DFT results

Formula	Space group	Case	Theory	Result
AuIn	Cmcm	-	r²SCAN	ħω_p 7.47 eV; Fermi velocity vF (rms) 12.6 ×10⁵ m/s; electrical resistivity times electron MFP 11.5 ×10⁻¹⁶ Ω m²; minimum plasma frequency 6.93 eV; max. plasma freq. 8.16 eV; resistivity × MFP along the best axis 9.91 ×10⁻¹⁶ Ω m²
KInSe₂O₆	Pnma, orthorhombic	for T = 300 K	r²SCAN	v_median of heat carriers along the axis of smallest κ 1.5 km s⁻¹; median lifetime of phonons carrying heat along the worst-conducting direction 11 ps
Sn₂YCa	Pmc2₁, orthorhombic	-	r²SCAN	density of states at the Fermi energy including spin-orbit interaction 0.64 per eV per atom
C8H13NO3S	P21	-	r2SCAN+rVV10	G 8.2 GPa; Young's modulus 20.5 GPa; Poisson coefficient 0.25; ρ_calc 1.58 g/cc; bulk modulus (K) 13.7 GPa; elastic anisotropy index Aᵁ 1.4